Q: What does DFT-r2SCAN give for ScRh6Ge4 in P-6m2?
A: The energy above hull is 0.0 meV/atom, the cohesive energy is 5.46 eV/atom, the states at Fermi level is 0.36 per eV per atom, the unenhanced Sommerfeld coefficient is 9.2 mJ/(mol K²) and the density is 9.55 g/cm³.

Task: estimate the DFT-r2SCAN result for Sc8Te in P-62m.
Answer: energy above hull 12 meV/atom, cohesive energy 4.13 eV/atom, states at Fermi level 0.97 per eV per atom, unenhanced Sommerfeld coefficient 20.61 mJ/(mol K²), density 3.68 g/cm³ and formation energy with spin-orbit coupling -0.295 eV/atom

Q: What does DFT-r2SCAN give for AlF3 in P4/nmm?
A: The vibrational entropy (50 K) is 3.2 J/(mol K), the vibrational entropy (100 K) is 14.4 J/(mol K), the vibrational entropy (200 K) is 43.2 J/(mol K), the vibrational entropy (298 K) is 69.6 J/(mol K), the vibrational entropy (600 K) is 128.4 J/(mol K) and the vibrational entropy (1000 K) is 176.8 J/(mol K).
When AlF3 (R-3c) is measured, the standard entropy is 66.44 J/(mol K) (298 K).

Task: estimate the DFT-r2SCAN result for SnZr3O8 in P-43m.
Answer: isochoric heat capacity (50 K) 28 J/(mol K), isochoric heat capacity (100 K) 86 J/(mol K), isochoric heat capacity (200 K) 176 J/(mol K), isochoric heat capacity (298 K) 226 J/(mol K), isochoric heat capacity (600 K) 276 J/(mol K) and isochoric heat capacity (1000 K) 290 J/(mol K)

Task: estimate the r2SCAN+U result for MnMgAg2O4 in P2/m.
Answer: isochoric heat capacity (50 K) 28.0 J/(mol K), isochoric heat capacity (100 K) 62.4 J/(mol K), isochoric heat capacity (200 K) 120.0 J/(mol K), isochoric heat capacity (298 K) 153.6 J/(mol K), isochoric heat capacity (600 K) 185.6 J/(mol K) and isochoric heat capacity (1000 K) 194.4 J/(mol K)

Q: What does PBEsol+DMFT give for ordered TiIn0.8Al0.2(101) in P4/mmm (d_slab = 5.8 Å)?
A: The electronic heat capacity coefficient γ is 17.322 mJ/(mol K²).

Q: What does r2SCAN+rVV10 give for 1T-HfSe2?
A: The vibrational entropy (50 K) is 15.3 J/(mol K), the vibrational entropy (100 K) is 42.9 J/(mol K), the vibrational entropy (200 K) is 85.5 J/(mol K), the vibrational entropy (298 K) is 113.7 J/(mol K), the vibrational entropy (600 K) is 164.7 J/(mol K) and the vibrational entropy (1000 K) is 202.8 J/(mol K).

Task: estimate the DFT-r2SCAN result for Al8Y in I4/mmm.
Answer: energy above hull 123 meV/atom, cohesive energy 3.74 eV/atom, states at Fermi level 0.41 per eV per atom, unenhanced Sommerfeld coefficient 8.64 mJ/(mol K²) and density 3.17 g/cm³

Task: estimate the DFT-r2SCAN result for AuBi2GdO6 in P2/m.
Answer: isochoric heat capacity (50 K) 54 J/(mol K), isochoric heat capacity (100 K) 107 J/(mol K), isochoric heat capacity (200 K) 175 J/(mol K), isochoric heat capacity (298 K) 207 J/(mol K), isochoric heat capacity (600 K) 237 J/(mol K) and isochoric heat capacity (1000 K) 245 J/(mol K)

Q: What does r2SCAN+rVV10 give for RhSeF in C2/m?
A: The vibrational entropy (50 K) is 7.2 J/(mol K), the vibrational entropy (100 K) is 22.8 J/(mol K), the vibrational entropy (200 K) is 56.4 J/(mol K), the vibrational entropy (298 K) is 81.9 J/(mol K), the vibrational entropy (600 K) is 131.1 J/(mol K) and the vibrational entropy (1000 K) is 168.6 J/(mol K).

Task: estimate the r2SCAN+rVV10 result for SnCdSbP in Cc.
Answer: vibrational entropy (50 K) 28.4 J/(mol K), vibrational entropy (100 K) 64.8 J/(mol K), vibrational entropy (200 K) 118.8 J/(mol K), vibrational entropy (298 K) 155.2 J/(mol K), vibrational entropy (600 K) 222.8 J/(mol K) and vibrational entropy (1000 K) 273.2 J/(mol K)

Task: estimate the DFT-r2SCAN result for Al8Y3Sr in R3m.
Answer: energy above hull 31 meV/atom, cohesive energy 4.05 eV/atom, states at Fermi level 0.65 per eV per atom, unenhanced Sommerfeld coefficient 18.4 mJ/(mol K²) and density 3.78 g/cm³